Computed values

* alpha-zirconium: r²SCAN ρλ along the c-axis 11.69 10⁻¹⁶ Ω m²
* LiCaTiH6 [F-43m]: HSE computed band gap 0.00 eV
* galena (PbS) [Fm-3m], +3% biaxial strain in the (111) plane: WC strain energy 11.59 meV per atom, half-trace of the in-plane stress tensor (compression negative) 2.329 GPa
* AgCo2F6 [P1]: r2SCAN+U ρ 4.81 g/cm3, formation energy with respect to competing phases 32 meV per atom
* BaP2N4 [I-4m2]: DD-r2SCANH with spin-orbit coupling computed band gap 4.75 eV
* NbSe₂ (niobium diselenide) [P6₃/mmc], atomically thin sheet, 1 monolayer: r2SCAN+rVV10 energy of cleavage 0.38 J m⁻²
* BiTeI [P3m1], sheet, 2 layers: r2SCAN+rVV10 energy of cleavage 0.25 J m⁻²
* cubic yttria [Ia3̄], temperature: 300: Boltzmann equation in PBEsol isotropic average of κ_ph at room temperature from the Peierls-Boltzmann equation at the PBEsol level 12.58 W/m-K, lattice thermal conductivity along the least conductive direction at room temperature (BTE, PBEsol) 12.58 W/m-K, max/min anisotropy ratio of κ_lat at room temperature from Boltzmann transport calculations using the PBEsol functional 1.00, PBEsol-BTE average phonon linewidth normalized by frequency at room temperature 1.3 %, interband tunnelling share of κ_lat at room temperature (Boltzmann equation, PBEsol functional) 7 %; vs observed: thermal conductivity = 13.5 W/(m K) (cubic, single crystal, 300 K)
* beta-Ta2H [C222]: r²SCAN phonon-limited resistivity at room temperature along the most conductive direction (r2SCAN) 11.04 micro-ohm cm
* MoSSe [Pm], atomically thin sheet, 1 monolayer: PBE+D3(BJ) energy of cleavage 0.57 J m⁻²
* Ti₂Mg [P6₃/mmc], at the lattice parameters of Ti₂Ga: GGA-PBEsol (remark: doubtful) net magnetic moment μ 0.10 μ_B/atom
* Zr3Mo3Si2 [R32], Zn substituting for Si, under -2% of biaxial strain in the (0001) plane ({111} on the underlying cubic axes), 25% Zn: GGA-PBEsol electronic DOS in a window of about ±0.4 eV centered on the Fermi energy 0.981 states/eV per atom